Simulation summary

With r²SCAN, we obtain for MgPtGe2 (Cmcm) a hull distance of 87 meV atom⁻¹, an E_coh of 4.19 eV/atom, a DOS(EF) of 0.26 per eV per atom, an unenhanced Sommerfeld coefficient γ of 2.48 mJ/(mol K²), a theoretical density of 8.66 g/cm³ and a formation energy E_f calculated with spin–orbit coupling (SOC) of -0.391 eV/atom.
Calculations on Y3MnCo8 (R3m) with r²SCAN yield a hull distance of 52 meV atom⁻¹, an E_coh of 4.55 eV/atom, a DOS(EF) of 0.82 per eV per atom, an unenhanced Sommerfeld coefficient γ of 23.3 mJ/(mol K²) and a theoretical density of 7.44 g/cm³.
With r²SCAN+rVV10, we obtain for amorphous Hf-Al-Zr-Si-O (cation ratio Hf:Al:Zr:Si = 46:25:17:12) (remark: a learned potential made the glass) a lattice vibrational entropy at 300 K of 2.13 k_B per atom and an E_ZPE of 77.3 meV atom⁻¹.
With r²SCAN, we obtain for CoPd3 (P4/mmm) a hull distance of 4 meV atom⁻¹, an E_coh of 4.28 eV/atom, a DOS(EF) of 0.93 per eV per atom, an unenhanced Sommerfeld coefficient γ of 8.72 mJ/(mol K²) and a theoretical density of 11.16 g/cm³.
With a learned potential, harmonic, at constant volume, without any electrons' part, on a structure that the potential relaxed and DFT didn't, we obtain for CaAlB3O7 (Cmme) a harmonic phonon heat capacity at 298 K calculated with a machine-learned potential of 161 J/(mol K).
With r²SCAN, we obtain for V2Ni8As (C2/m) a hull distance of 92 meV atom⁻¹, an E_coh of 4.63 eV/atom, a DOS(EF) of 0.91 per eV per atom, an unenhanced Sommerfeld coefficient γ of 23.5 mJ/(mol K²) and a theoretical density of 8.75 g/cm³.
Calculations on La6Ni3Zn (P21/m) with r²SCAN yield a hull distance of 66 meV atom⁻¹, an E_coh of 4.08 eV/atom, a DOS(EF) of 0.95 per eV per atom, an unenhanced Sommerfeld coefficient γ of 22.5 mJ/(mol K²) and a theoretical density of 6.32 g/cm³.
Calculations on LaPdZn2 (Cmcm) with r²SCAN yield a hull distance of 0.0 meV atom⁻¹, an E_coh of 3.36 eV/atom, a DOS(EF) of 0.45 per eV per atom, an unenhanced Sommerfeld coefficient γ of 4.24 mJ/(mol K²) and a theoretical density of 7.85 g/cm³.
Calculations on Cs2NaVO4 (P21/m) with r²SCAN yield a CV,m at 50 K of 60.0 J/(mol K), a CV,m at 100 K of 103.2 J/(mol K), a CV,m at 200 K of 144.0 J/(mol K), a CV,m at 298 K of 163.2 J/(mol K), a CV,m at 600 K of 187.2 J/(mol K) and a CV,m at 1000 K of 194.4 J/(mol K).
With r²SCAN, we obtain for CdGeAsP (Cc) a S_vib at 50 K of 18.8 J/(mol K), a S_vib at 100 K of 48.8 J/(mol K), a S_vib at 200 K of 98.4 J/(mol K), a S_vib at 298 K of 133.6 J/(mol K), a S_vib at 600 K of 200.0 J/(mol K) and a S_vib at 1000 K of 250.4 J/(mol K).
Calculations on Sc4CuC2Sb (P-6m2) with r²SCAN yield a hull distance of 114 meV atom⁻¹, an E_coh of 5.33 eV/atom, a DOS(EF) of 0.35 per eV per atom, an unenhanced Sommerfeld coefficient γ of 6.56 mJ/(mol K²), a theoretical density of 4.76 g/cm³ and a formation energy E_f calculated with spin–orbit coupling (SOC) of -0.604 eV/atom.
With PBEsol+DMFT, we obtain for CrMoIr2 (P2/m) (in the CrFeIr2 lattice) an electronic heat capacity coefficient of 7.928 mJ/(mol K²).